Ti₄MoWC₄ (space group Pm); optB88-vdW; conventional cell volume: 116.9 Å³; number of atoms in the cell: 10; volume per atom: 11.69 Å³
Ba3Lu2WO9 (space group P-3m1); r2SCAN; cell volume V: 224.8 Å³; number of formula units Z: 1
Mo₃ReS₈ (space group Imm2); GFN1-xTB (tight binding) (remark: doubtful: it relaxed to a cell whose proportions differ from the given one's by over 8%); cell volume (Z = 2): 425.6 Å³
barium yttrium oxide (space group Fd-3m); r2SCAN50; volume of the unit cell (Z = 8): 965.6 Å³
SrSi (space group Pnma); OFR2; unit cell volume: 216.0 Å³; number of formula units Z: 4
Ag3Cu3Sn2 (space group Pm); LDA; cell volume V: 124.4 Å³; number of atoms in the cell: 8
NaNF₆ (space group Fm-3m); AM05; volume of the unit cell (Z = 4): 458.5 Å³; volume per atom: 14.33 Å³
NaLiK₂S₂ (space group C2); PET-OMAD-S (machine-learned potential); unit-cell volume: 304.0 Å³; number of formula units Z: 2; volume per atom: 25.33 Å³
BaY4Ga5 (space group Cmcm); r2SCAN+rVV10; cell volume (Z = 4): 1066 Å³; volume per atom: 26.64 Å³
Ba₂YO₄ (space group I4/mmm); r2SCAN+SOC; unit-cell volume: 257.6 Å³; number of atoms in the cell: 14
Cd3ZnSe2Te2 (space group P3m1); Stillinger-Weber (force field); volume of the unit cell (8 atoms): 233.2 Å³; volume per atom: 29.15 Å³
Ac4SiP2Se (space group P4/mmm); r2SCAN+rVV10; unit-cell volume: 254.6 Å³; number of formula units Z: 1